SrAl2SiO3N2 in P212121, (001) surface, ending in O over SrAlO
functional: r²SCAN
outward displacement of the outermost O atoms relative to the slab centre: 0.01 angstrom

YIrGe(101) slab in #62
functional: r²SCAN
surface energy σ: 1.26 J/m^2

Au3Zn4 in Immm
functional: r²SCAN
Au 5d PDOS at EF (states/eV/Au atom): 0.062
Zn 3d PDOS at EF (states/eV/Zn atom): 0.005

Sr₂NiSi₃ in #25
functional: vdW-DF3-opt2
D(E) averaged from about 0.4 eV below to about 0.4 eV above EF: 0.427 states/eV per atom

CaMgSe₂ in #63
functional: LDA
static εr: 20.4

Sc2S3 in Fddd, Pd on Sc's site
functional: the study of a defect (r2SCAN, along one configuration coordinate)
full width at half maximum of the defect emission at 300 K: 0.39 eV
HR factor of the defect: 13.1

Ni3RhGe4 in Pm
functional: r²SCAN
real part of the dielectric function at 633 nm: 4.9
imaginary part of the dielectric constant at a wavelength of 633 nm: 21

O1-cobalt dioxide
functional: r2SCAN+U
calculated direct band gap: 1.81 eV

C₆H₄N₂O in #14
functional: r2SCAN+rVV10
hole mass 3° off the bc-plane normal: 1.9 m0
hole mass 3° off the c-axis: 11 m0
effective mass of holes in the b direction: 18 m0

Au₃Sn₂Sb₂ in #12
functional: r2SCAN+rVV10
average QTAIM charge of Au: -0.70 e
average QTAIM charge of Sn: 0.74 e
average QTAIM charge of Sb: 0.31 e

LiMg₂RuH₇ in #194
functional: r²SCAN
EFG tensor eigenvalue Vzz for Li: -0.28 ×10²¹ V/m²
EFG asymmetry (Li): 0.00
unsigned quadrupole coupling constant (QCC) of Li: 0.274 MHz
highest nuclear quadrupole resonance frequency of lithium: 0.137 MHz
EFG tensor eigenvalue Vzz for Mg: -0.50 ×10²¹ V/m²
EFG asymmetry (Mg): 0.00

lanthanum yttrium oxide in #148
functional: an estimate of Ce³⁺'s light (r2SCAN+U ΔSCF and a learned potential's force constants, scaled to measurement)
predicted energy of the 5d–4f luminescence of Ce³⁺: 2.37 eV